Calculated properties

crystal	space group	functional	result
orthorhombic perovskite BaZrS$_3$	-	PBE	cell volume 505.4 Å³; number of formula units Z 4
MgH$_2$	Pnma	PET-OMAD-S (machine-learned potential)	unit cell volume 97.29 Å³; number of formula units Z 4
γ''-NbNi$_3$	I4/mmm	PBE	volume of the unit cell 99.28 Å³; number of atoms in the cell 8
ferroelectric LiNbO3	R3c	r2SCAN0	unit cell volume (hexagonal axes, 30 atoms) 311.1 Å³
Co$_2$CuAl$_2$	Cm	PBEsol	cell volume V 119.4 Å³; number of formula units Z 2
CeRuN$_2$H	P4/mmm	r²SCAN	volume of the unit cell 54.55 Å³; number of formula units Z 1; volume per atom 10.91 Å³
chalcopyrite LiInSe2	I-42d	PET-MAD-S 1.6+D3(BJ) (machine-learned potential)	unit cell volume (16 atoms) 410.8 Å³; volume per atom 25.67 Å³
CsAu3S2	P-3m1	HSE06	volume of the unit cell (Z = 1) 198.5 Å³; volume per atom 33.09 Å³